Simulation summary

r2SCAN+SOC gives n-type carriers in triclinic BiNbO4 (space group P-1) a peak relaxation-time-normalized power factor at 300 K of 12 ×10¹⁰ W/(m K² s), a peak relaxation-time-normalized power factor at 600 K of 17 ×10¹⁰ W/(m K² s) and a peak relaxation-time-normalized power factor at 900 K of 20 ×10¹⁰ W/(m K² s).